[r²SCAN+U] BaFe2O4 (barium monoferrite) (P-31m, no. 162): total magnetic moment = 0.00 μB/formula unit
[DFT (LDA)] Ga2Fe12SiGe (I4/mmm, no. 139) (remark: another spin order may be lower): total magnetic moment = 21.78 μB/formula unit
[DFT (r2SCAN)] Sc3N (C2/m): total magnetic moment = 0.00 μB/formula unit
[rev-vdW-DF2] CuFeI4 (Cm) (remark: another spin order may be lower): total magnetic moment = 3.57 μB/formula unit
[DFT (r2SCAN)] MoTiGe (Pnma, no. 62): total magnetic moment = 0.00 μB/formula unit
[PBE+U] VLi2P2O8 (Cc, no. 9) (remark: another spin order may be lower): total magnetic moment = 1.00 μB/formula unit
[DFT (r2SCAN)] Al4ZnBa3 (P63mc, no. 186): total magnetic moment = 0.00 μB/formula unit
[vdW-DF3-opt2] LaCs2S2 (R-3m, no. 166): total magnetic moment = 0.00 μB/formula unit
[PBE+U] V2BiYO8 (I-4m2, no. 119): total magnetic moment = 0.00 μB/formula unit
[DFT (r2SCAN)] SnNi3Si (P-6m2, no. 187): total magnetic moment = 0.00 μB/formula unit
[r²SCAN+U] YCo8O4(PO4)3F4 (P1): total magnetic moment = 0.00 μB/formula unit
[DFT (r2SCAN)] Bi18Zr27Cs2N18 (P3m1, no. 156): total magnetic moment = 0.00 μB/formula unit
[DFT (r2SCAN)] Er3Zn4Si4 (P-3m1) (remark: 4f moments left out): total magnetic moment = 0.00 μB/formula unit
[r²SCAN+U] Fe2TiO5 (iron(III) titanate) (Pm, no. 6): total magnetic moment = 0.00 μB/formula unit
[r²SCAN+rVV10] ThRb2Br6 (P-3m1, no. 164): total magnetic moment = 0.00 μB/formula unit
[DFT (r2SCAN)] PdCd8Ag16Si7O32 (P1, no. 1) (remark: the magnetic order is undecided): total magnetic moment = 2.00 μB/formula unit